DFT results

We ran PBEsol on Si: the Si(001) surface with 1 B and 4 Cl added, structure f95b41 and found that its energy from the start is 0.46 eV.

We ran PBEsol on GaN: GaN with 1 C, 1 Mg and 1 H added, and 1 Ga and 2 N removed, structure e5e0c2 and found that its energy from the start is -1.57 eV.

We ran PBEsol on HfO2: polar orthorhombic HfO2 with 1 N and 3 H added, and 1 O removed, in charge state −1, structure 04c389 and found that its energy from the start is -0.34 eV.

When Al2O3: α-Al2O3 with 1 F and 2 O added, in charge state −1, structure 56622f is calculated with r²SCAN, the energy from the start is -0.84 eV.